GGA-PBEsol predicts that tetragonal S2Sn (space group I4/mcm) has a unit cell volume of 260.2 Å³ and a number of atoms in the cell of 12.